Calculated properties

| compound | symmetry | system | theory | remark | result |
|---|---|---|---|---|---|
| Cr4SiSe8 | #216 | T = 600 K | DFT (r2SCAN) | - | ω at 50% κph accumulation 39 1/cm; ω at 90% κph accumulation 74 1/cm |
| K3MnO3 | #14 | - | r2SCAN+U | - | magnetic moment per atom 0.0 Bohr magnetons per atom |
| MgSi | Cmcm | - | DFT (r2SCAN) | - | ρλ figure of merit along the worst transport axis 27.2 ×10⁻¹⁶ Ω m² |
| TaV2Nb2Si10 | #139 | - | DFT (PBEsol) | - | DOS within ~0.4 eV of EF 0.374 states/eV per atom |
| YRh2B | #63 | - | DFT (r2SCAN) | - | reflectance at 450 nm 50 %; reflectance at 550 nm 54 %; reflectance at 633 nm 55 %; reflectance at 650 nm 56 % |
| Cs3K2NpO6 | #12 | - | hybrid DFT (HSE06) | - | computed direct band gap 3.30 eV; computed electronic band gap Eg with SOC included 2.89 eV; computed lowest direct bandgap including spin-orbit interaction 2.92 eV |
| ZrNiIn | Pmma | - | DFT (r2SCAN) | - | magnetic moment per atom 0.0 Bohr magnetons per atom |
| HfZrPdAg | P4mm | - | DFT (r2SCAN) | - | occupation n_5d per Hf atom 2.9; hafnium 5d band centre (filled states only, Fermi level at zero) -1.92 eV; occupation n_4d per Zr atom 3.1; zirconium 4d band centre (filled states only, Fermi level at zero) -1.51 eV; occupation n_4d per Pd atom 9.3; palladium 4d band centre (filled states only, Fermi level at zero) -3.33 eV |
| Be2(BO3)F | Pbca | - | DFT (r2SCAN) | - | shear modulus G 60 GPa; Young's modulus 139 GPa |
| CaFe3Si2O8(OH) | #62 | - | r2SCAN+U | - | dNN(H–O) 0.98 Å; dNN(Si–O) 1.60 Å; dNN(Fe–O) 1.96 Å; dNN(Ca–O) 2.30 Å |
| AgInS2 | Pna21 | In on S's site, site 4a at 0.09 0.13 0.38 | r2SCAN with HSE06 band edges | further charges may be stable | number of unpaired spins in charge state +3 0.00; number of unpaired spins in charge state +1 0.00; number of unpaired spins in charge state 0 1 |
| Fe2Al4O9 | #165 | - | hybrid DFT (HSE06) | - | formation energy per atom -2.6 eV atom⁻¹ |